At the r²SCAN with independent particles and r²SCANh's gap, at long wavelengths level, SrTi2O5 (strontium titanium oxide) in Pnma (gap: own, wavelength: 589, thickness: 500) shows a long-wave refractive index by independent particles of 2.05 and a long-wave birefringence by independent particles of 0.091.